Simulation summary

Task: estimate the DFT-r2SCAN result for Ba₃La₄O₉ (Cc).
Answer: average volume per atom 18 Å³/atom

Q: What does PET-MAD-S 1.6 (machine-learned potential) give for Mg₂BeHg₃Se₃Te₃ (Cm)?
A: The G_VRH is 16.74 GPa, the Young's modulus (Voigt–Reuss–Hill average) is 44.55 GPa, the VRH Poisson's ratio is 0.330, the longitudinal sound speed in the polycrystalline material is 3.301 km s⁻¹, the aggregate shear-wave velocity V_S is 1.661 km s⁻¹ and the Debye temperature (elastic) is 180.2 K.

Q: What does DFT-r2SCAN give for ZrNiGe (P2₁/m)?
A: The ρλ product along the least favorable axis is 87.3 ×10⁻¹⁶ Ω m².

Task: estimate the DFT-r2SCAN result for SrNiPdIn₅ (Imm2).
Answer: shear modulus 32.2 GPa, tensile modulus 83.1 GPa, Poisson's ratio 0.29, crystallographic density D_x 7.50 g/cc, bulk modulus B 64.4 GPa and universal elastic anisotropy index 0.20

Q: What does r2SCAN+rVV10 give for PtPb₃Bi (P4₂/mnm)?
A: The Fermi-level density of states is 0.39 per eV per atom.

Task: estimate the r2SCAN+rVV10 result for La4BiSe3 (Pm-3m).
Answer: E_form -2.0 eV atom⁻¹

Q: What does DFT-r2SCAN give for the Li₂ZnSiTe₄(100) surface (I4̄2m)?
A: The γ_surf is 0.4 J/m2.

Task: estimate the DFT (LDA) result for K₄H₂SeSI₂ (Pm).
Answer: average volume per atom 28 Å³/atom

Task: estimate the DFT-r2SCAN result for CsMnN2 (Cmce).
Answer: average volume per atom 19 Å³/atom

Q: What does DFT-r2SCAN give for Tb₂Fe₂Si₂C (C2/m)?
A: The ρλ product along the least favorable axis is 73.1 ×10⁻¹⁶ Ω m².

Task: estimate the DFT-r2SCAN result for Y₂NiGe₆ (Amm2).
Answer: 11 component of the elastic stiffness tensor in Voigt notation 158 GPa, 12 component of the elastic stiffness tensor in Voigt notation 47.2 GPa, 13 component of the elastic stiffness tensor in Voigt notation 46.2 GPa, 22 component of the elastic stiffness tensor in Voigt notation 174 GPa, 23 component of the elastic stiffness tensor in Voigt notation 50.7 GPa and 33 component of the elastic stiffness tensor in Voigt notation 196 GPa

Task: estimate the DFT-HSE06 result for Ba₂Pt₇O₁₈ (P1̄).
Answer: theoretical band gap E_g 0.7 eV

Task: estimate the DFT-r2SCAN result for the (100) surface of ZrMoGe (Pnma) (7.0 Å film).
Answer: γ_surf 2.8 J/m2

Q: What does DFT-r2SCAN give for MgMn₄S₈ (F4̄3m)?
A: The Fermi-level density of states is 0.31 per eV per atom.

Task: estimate the DFT-r2SCAN result for Ti2BiSb (Pbcm).
Answer: orbital-resolved DOS at E_F for Ti 3d (eV⁻¹ per Ti atom) 1.23, orbital-resolved DOS at E_F for Bi 6s (eV⁻¹ per Bi atom) 0.001, orbital-resolved DOS at E_F for Bi 6p (eV⁻¹ per Bi atom) 0.049, orbital-resolved DOS at E_F for Sb 5s (eV⁻¹ per Sb atom) 0.002 and orbital-resolved DOS at E_F for Sb 5p (eV⁻¹ per Sb atom) 0.033

Q: What does DFT-HSE06 give for TaZrSi₄ (Cm)?
A: The theoretical band gap E_g is 0.0 eV.

Task: estimate the r2SCAN+rVV10 with HSE06 band edges result for Os(0001)/single-layer HfSe₂ (remark: this method failed a lab check: a barrier's change between two contacts, against spectra).
Answer: barrier height Φ_Bn 0.306 eV and barrier height Φ_Bp 0.83 eV

Q: What does revTPSS give for Cu₈Ge (I4/mmm)?
A: The net magnetization is 0.0 μ_B/atom.

Task: estimate the DD-RSH-CAM result for SnGeSi₂O₈ (Cmm2).
Answer: theoretical band gap E_g 6.0 eV

Task: estimate the DFT-r2SCAN result for TaV₂Mo (P4/mmm).
Answer: density of states at the Fermi energy including spin-orbit interaction 1.15 per eV per atom

Q: What does PET-OMat-S (machine-learned potential) give for Au2Ga (P63/mmc)?
A: The bulk elastic modulus is 81 GPa.

Task: estimate the DFT-r2SCAN result for Zr₂Zn₁₆In (R3m).
Answer: spectral position of the reflectivity minimum 530 nm and reflectivity at the dip 54 %

Q: What does a thermal average over PBEsol's bands (fitted to HSE06's) give for AgZn2InS4 (I-42m)?
A: The electron conductivity effective mass (HSE06) is 0.197 m₀.

Task: estimate the DFT-HSE06 result for Ce₂Ru₂Pb (Cmmm).
Answer: theoretical band gap E_g 0.0 eV